Simulation summary

Crystal, Symmetry, Method, Result
Ta2NbN3, P-62c, r2SCAN-L, cell volume V (Z = 2) 138.1 Å³; volume per atom 11.51 Å³
Pb3CdSe3Te, "R3m, #160", mBEEF, unit-cell volume (hexagonal axes) 829.1 Å³; number of formula units Z 3